Computed values

a-Hf$_{0.57}$Si$_{0.35}$Sr$_{0.08}$O$_x$ / r²SCAN+rVV10 (remark: a learned potential made the glass) / harmonic heat capacity (100 K): 0.142 J/(g K) / harmonic heat capacity (150 K): 0.211 J/(g K) / harmonic heat capacity (200 K): 0.266 J/(g K) / harmonic heat capacity (250 K): 0.309 J/(g K) / harmonic heat capacity (300 K): 0.343 J/(g K) / harmonic heat capacity (400 K): 0.389 J/(g K)